Computed values

In2 Mg1 N4 Sn1 [I-42m, tetragonal] by DFT-PBEsol => hole mass (harmonic mean over directions) 0.128 m_e, shear modulus (Hill average) 55.64 GPa, Young's modulus (Hill average) 146.3 GPa, elastic constant C11 170.5 GPa, elastic constant C12 109.7 GPa
Ag3 Se3 Y1 [R-3, rhombohedral] by r2SCAN + SOC (remark: The undoped crystal's own electrons and holes change the coefficient by 10 μV/K or more up to 10¹⁸ per cm³ at 900 K, and the second set's often at heavier doping and lower temperature too. Those values hang on the gap, and on giving electrons and holes the same relaxation time. r2SCAN usually makes a gap too narrow. HSE06 gives these bands a gap of 1.49 eV) => undoped carriers of each sign (600 K) 1e+15 per cm³, undoped carriers of each sign (900 K) 6.5e+16 per cm³